First-principles data

We ran r²SCAN on tetragonal Ni₂GaAl (#123) and found that its ħω_p (intraband, unscreened) is 7.22 eV, its minimum unscreened ħω_p over polarizations is 6.93 eV, its energy of the lowest-lying plasmon is 17.88 eV, its solar absorptance at zero transmittance is 38 %, its luminous transmittance of a 10 nm thick film is 41 % and its bandwidth of hyperbolic dispersion is 0.00 eV.